Crystal  Space group  Theory  Remark  Result
Na2NdPmTe4  P2/m  r2SCAN+rVV10  -  cell volume V (8 atoms) 261.1 Å³
rhombohedral Sn$_{3}$SiGe$_{4}$  R3  GFN1-xTB (tight binding)  -  unit cell volume (hexagonal axes) 571.0 Å³; number of formula units Z 3
AgHg2AlTe4  I-42m  HSEsol  -  conventional cell volume 509.1 Å³; number of atoms in the cell 16
Pd4Ni4Sn3Ge  Cm  r²SCAN  -  cell volume V 365.0 Å³; number of formula units Z 2
hexagonal Sn$_{2}$Ga$_{3}$PdZn$_{3}$  P$\bar{6}$2m  r²SCAN  doubtful: it relaxed to a cell whose proportions differ from the given one's by over 8%  unit cell volume (Z = 1) 170.9 Å³; volume per atom 18.99 Å³
triclinic C$_{12}$H$_{10}$Cl$_{2}$CsN$_{2}$O$_{4}$  P$\bar{1}$  r2SCAN+rVV10  -  volume of the unit cell (62 atoms) 735.9 Å³; volume per atom 11.87 Å³
hexagonal MoWTe$_{4}$  P$\bar{6}$m2  PET-OMat-S+D3(BJ) (machine-learned potential)  -  cell volume V 146.0 Å³; number of formula units Z 1
rhombohedral YKF$_{4}$  R$\bar{3}$m  SevenNet-0 (machine-learned potential)  -  cell volume (hexagonal axes) 296.3 Å³; number of atoms in the cell 18; volume per atom 16.46 Å³
orthorhombic IrLuSi  Pnma  r²SCAN  -  unit cell volume (Z = 4) 204.0 Å³
monoclinic Ga$_{2}$InCa$_{2}$Si$_{3}$O$_{12}$F  P2$_{1}$/m  r²SCAN  -  cell volume (Z = 2) 486.8 Å³; volume per atom 11.59 Å³
tetragonal Ni$_{6}$PdFe  P4/mmm  LDA  -  cell volume V 85.61 Å³; number of atoms in the cell 8
KBaPdTaO6  F-43m  r2SCAN+rVV10  -  conventional cell volume (40 atoms) 505.6 Å³; volume per atom 12.64 Å³